Simulation summary

crystal & space group & method & result \\
\hline
Ra3Gd2MoO9 & P-3m1 & r2SCAN shifted to the HSE06 gap & long-wavelength limit of the optical refractive index n∞ 2.12; clamped-ion dielectric permittivity ε(∞) 4.50; refractive index n (λ = 589 nm) 2.19; birefringence in the long-wavelength limit 0.002; Δn at 589 nm 0.004; Abbe number 20 \\
CsTlWCl6 & P312 & r2SCAN+U+rVV10 shifted to the HSE06 gap & long-wavelength limit of the optical refractive index n∞ 1.87; clamped-ion dielectric permittivity ε(∞) 3.49; refractive index n (λ = 589 nm) 1.91; birefringence in the long-wavelength limit 0.108; Δn at 589 nm 0.068; lowest photon energy with direct absorption coefficient α_dir ≥ 1 μm⁻¹ 1.29 eV \\
K2PbPuSe4 & P2/m & r2SCAN+rVV10 shifted to the HSE06 gap & long-wavelength limit of the optical refractive index n∞ 2.72; clamped-ion dielectric permittivity ε(∞) 7.42; refractive index n (λ = 589 nm) 2.54; birefringence in the long-wavelength limit 0.524; Δn at 589 nm 0.138; lowest photon energy with direct absorption coefficient α_dir ≥ 1 μm⁻¹ 1.04 eV \\
AgPdInO4 & Imma & r2SCAN shifted to the HSE06 gap & long-wavelength limit of the optical refractive index n∞ 2.71; clamped-ion dielectric permittivity ε(∞) 7.37; refractive index n (λ = 589 nm) 3.61; birefringence in the long-wavelength limit 0.035; Δn at 589 nm 0.456; lowest photon energy with direct absorption coefficient α_dir ≥ 1 μm⁻¹ 1.99 eV \\
Fr3O4At & Imm2 & r2SCAN+rVV10 shifted to the HSE06 gap & long-wavelength limit of the optical refractive index n∞ 1.91; clamped-ion dielectric permittivity ε(∞) 3.64; refractive index n (λ = 589 nm) 1.97; birefringence in the long-wavelength limit 0.137; Δn at 589 nm 0.163; Abbe number 19 \\
CaTmCuSe2S & Cmcm & r2SCAN shifted to the HSE06 gap & long-wavelength limit of the optical refractive index n∞ 2.59; clamped-ion dielectric permittivity ε(∞) 6.73; refractive index n (λ = 589 nm) 2.79; birefringence in the long-wavelength limit 0.041; Δn at 589 nm 0.047; lowest photon energy with direct absorption coefficient α_dir ≥ 1 μm⁻¹ 2.69 eV \\
Na2InUBr8 & P2/m & r2SCAN+U shifted to the HSE06 gap & long-wavelength limit of the optical refractive index n∞ 1.89; clamped-ion dielectric permittivity ε(∞) 3.56; refractive index n (λ = 589 nm) 1.88; birefringence in the long-wavelength limit 0.107; Δn at 589 nm 0.100; lowest photon energy with direct absorption coefficient α_dir ≥ 1 μm⁻¹ 1.29 eV \\
C10H10BCl3CuF4N2S2 & P-1 & r2SCAN+rVV10 shifted to the HSE06 gap & long-wavelength limit of the optical refractive index n∞ 1.77; clamped-ion dielectric permittivity ε(∞) 3.15; refractive index n (λ = 589 nm) 1.82; birefringence in the long-wavelength limit 0.188; Δn at 589 nm 0.214; Abbe number 18 \\